Calculated properties

Ta2Ge (space group I4/mcm) by r²SCAN (remark: without LO-TO splitting) -> top zone-centre optical mode 298 cm-1
Ga2Se5 (space group C2/m, No. 12) by DD-r2SCANH with spin-orbit coupling -> calculated bandgap energy 2.0 eV
SrGa2S4 (strontium gallium sulfide) (space group Cccm, No. 66) by r²SCAN -> band gap pressure coefficient -10.8 meV/GPa, calculated ∂Eg/∂(ln V) 0.41 eV, calculated dE_g^dir/d ln V 0.06 eV, bulk modulus under hydrostatic loading 37.7 GPa
MoNi2Si2(1 0 0) surface (space group P4/mbm, No. 127), 16.8 Å film by LDA -> DOS within ~0.2 eV of EF 0.427 states/eV per atom
MgAg6Zn6 (space group Immm, No. 71) by r²SCAN -> net magnetic moment μ 0.0 μB per atom
GaBiSe2 (space group C2/c, No. 15) by MACE-MPA-0 (machine-learned potential) -> polycrystalline shear modulus in the Voigt-Reuss-Hill approximation 12.08 GPa, Young's modulus (Voigt–Reuss–Hill average) 33.84 GPa, highest phonon frequency at q = 0 for the cell used in the calculation 203.8 cm-1, Poisson's ratio (Hill) 0.400, vL (polycrystal) 3.250 km s⁻¹, vt (polycrystal) 1.325 km s⁻¹
YTa3N6 (space group P2_1/m, No. 11) by r2SCANh -> average volume per atom 11 A^3/atom
Sb4AsTe7 (space group P-3m1, No. 164) by r2SCAN+rVV10 -> n(As 4p) per atom summed over filled states 3.1, occupied As 4p band center relative to the Fermi level -4.16 eV, n(Te 5s) per atom summed over filled states 1.9, occupied Te 5s band center relative to the Fermi level -11.79 eV, n(Te 5p) per atom summed over filled states 4.2, occupied Te 5p band center relative to the Fermi level -3.36 eV
ScFe3Si2 (space group P6/mmm, No. 191) by r²SCAN -> CIE 1976 lightness 78, colour parameter a* 4, yellowness (b*) 3, chroma C* 5
L12 Fe3Ge, isolated Pd solute atom by r²SCAN (remark: it replaces Fe) -> heat of solution ΔH_sol at the solubility limit 0.88 eV, relaxation volume ΔV_rel 4.7 Å³ per solute atom
RbAu(SO4)2 (space group P-1, No. 2) by r²SCAN -> electronic dielectric constant 3.11, phonon contribution to the static permittivity 3.01, refractive index n 1.76, double refraction 0.410, normal-incidence reflectivity from ε∞ 0.076, high-frequency polarizability α∞ 17.5 Å³ per formula unit
BaCuPd2F8 (space group P-1, No. 2) by r2SCAN+U -> mean Bader atomic volume of barium 24.9 Å^3, mean Bader atomic volume of copper 9.2 Å^3, mean Bader atomic volume of palladium 17.9 Å^3, mean Bader atomic volume of fluorine 13.6 Å^3